Computed values

MACE-MPA-0+D3(BJ) (machine-learned potential) run on cadmium magnesium zinc oxide CdMgZn2O4 in Amm2, #38 finished: volume of the unit cell = 219.3 Å³, number of formula units Z = 2
r²SCAN run on Ti4GaN2 in P63/mmc finished: volume of the conventional unit cell = 177.7 Å³, number of atoms in the cell = 14, volume per atom = 12.69 Å³
r²SCAN run on Pu4AsP3 in Pm-3m, #221 finished: unit cell volume (8 atoms) = 191.9 Å³, volume per atom = 23.99 Å³
LDA run on W2CuPt intermetallic in P4/mmm, #123 finished: unit cell volume = 56.34 Å³, number of formula units Z = 1
r²SCAN run on Ti2GeSi3 in C2, #5 finished: unit cell volume (12 atoms) = 173.1 Å³
r²SCAN run on Au5Zn3 in P4/mmm finished: unit cell volume (Z = 1) = 129.0 Å³
LDA run on TeAsI in P3m1, #156 finished: volume of the conventional unit cell = 91.41 Å³, number of atoms in the cell = 3
SevenNet-l3i5 (machine-learned potential) run on L12 FePt3 in Pm-3m finished: volume of the unit cell = 59.19 Å³, number of atoms in the cell = 4